First-principles data

Q: What does r²SCAN give for ordered Mg$_{0.75}$Cd$_{0.25}$O in #65?
A: The maximum phonon frequency is 660 1/cm, the highest longitudinal-optic mode frequency at the Brillouin zone centre is 660 1/cm, the mean phonon frequency is 338 1/cm, the θ$_D$ (from mean phonon frequency) is 648 K, the maximum phonon gap width Δω$_{max}$ is 0 1/cm and the energy of zero-point lattice vibrations is 62.8 meV/atom.

Q: What does r²SCAN+U give for K$_2$CrOF$_5$ in #63?
A: The maximum phonon frequency is 1019 1/cm, the highest longitudinal-optic mode frequency at the Brillouin zone centre is 1019 1/cm, the mean phonon frequency is 274 1/cm, the θ$_D$ (from mean phonon frequency) is 525 K, the maximum phonon gap width Δω$_{max}$ is 349 1/cm and the energy of zero-point lattice vibrations is 50.9 meV/atom.

Q: What does r²SCAN give for BaCu2RhF8 in C2/m (remark: has imaginary modes; may be too low, without LO-TO splitting)?
A: The maximum phonon frequency is 529 1/cm.

Q: What does r²SCAN give for V$_2$Cr$_2$C$_3$ in #12?
A: The maximum phonon frequency is 745 1/cm, the mean phonon frequency is 424 1/cm, the θ$_D$ (from mean phonon frequency) is 813 K, the maximum phonon gap width Δω$_{max}$ is 180 1/cm, the energy of zero-point lattice vibrations is 78.8 meV/atom and the c$_v$ at 298 K is 0.507 J/g·K.